First-principles data

Ti–Ta–Nb–Si–O glass (16.5 at.% Ti, 9.4 at.% Ta, 3.4 at.% Nb, 1.9 at.% Si and 68.8 at.% O)
functional: r2SCAN meta-GGA
remark: a learned potential made the glass
zero-frequency dielectric constant: 23.235